Simulation summary

crystal	symmetry	theory	n type limit below conduction band [eV]
SnTa2O6	C2/c	r2SCAN with HSE06 band edges	0.85
BaTe4O9	C2/c	r2SCAN with HSE06 band edges	1.47